Simulation summary

| formula | space group | system | theory | result |
|---|---|---|---|---|
| RhAl2 | Fd-3m | (100) surface | DFT (r2SCAN) | γ_surf 1.71 J/m² |
| Sr2(CN2)Br2 | C2/m | - | DFT (r2SCAN) | convex hull distance ΔE_hull 0.0 meV atom⁻¹; cohesive energy 4.98 eV/atom; theoretical density 3.86 g/cc |
| tetragonal BeCd2SeTe2 | I-4m2, No. 119 | - | DFT-PBEsol | conduction-band effective mass 0.11 m_e |
| monoclinic C2H3CuN4 | P2_1/c, No. 14 | - | r2SCAN + spin-orbit coupling | spin splitting of the valence band 0.00 meV; linear spin-splitting coefficient for holes 0.00 eV Å; SOC-induced conduction-band spin splitting 0.00 meV; linear spin-splitting coefficient of the conduction band 0.00 eV Å |
| tetragonal V2Pd3 | I4/mmm, No. 139 | - | DFT (r2SCAN) | (ρλ)_max (worst transport axis) 22.3 ×10⁻¹⁶ Ω m² |
| α-arsenic(III) telluride | - | hafnium incorporated on the arsenic sublattice (Hf_As), 4i site at (0.29, 0, 0.86), under the growth conditions most favorable for the defect | r2SCAN+rVV10 with HSE06 band edges | formation energy ΔE_f with the Fermi level at the center of the bandgap 0.52 eV |
| BaAg2GeTeSe3 | P1 | - | r2SCAN+rVV10 | average Bader charge of Ag 0.25 e; average Bader charge of Ba 1.48 e; average Bader charge of Ge 0.90 e; average Bader charge of Te -0.52 e; average Bader charge of Se -0.78 e |
| monoclinic Lu2Mo2C3 | C2/m, No. 12 | - | DFT (r2SCAN) | avg. Bader vol. (Lu) 13.7 Å³; avg. Bader vol. (Mo) 15.9 Å³; avg. Bader vol. (C) 12.9 Å³ |
| monoclinic InGaZnO4 (IGZO) | P2/m, No. 10 | zinc–vacancy complex (Zn_Ga–V_O), ordered alloy | hybrid DFT (HSE06) | metastable (0/−) defect level above the top of the valence band 2.83 eV; metastable (0/−) defect level below the bottom of the conduction band 0.15 eV |
| orthorhombic ordered Ge0.9Si0.1 | Cmcm, No. 63 | - | hybrid DFT (HSE06) | calculated E_g^dir 0.91 eV |
| orthorhombic SrPbCuO2F2 | Cmcm, No. 63 | - | DFT (r2SCAN) | unit-cell parameter a 5.618 angstrom; b lattice parameter 13.10 angstrom; c 5.604 angstrom; theoretical density 6.897 g/cc; average nearest-neighbor distance 2.265 angstrom |
| tetragonal La5PSe4 | I4/mmm, No. 139 | - | r2SCAN+rVV10 | avg. Bader vol. (La) 23.2 Å³; avg. Bader vol. (P) 33.0 Å³; avg. Bader vol. (Se) 32.7 Å³ |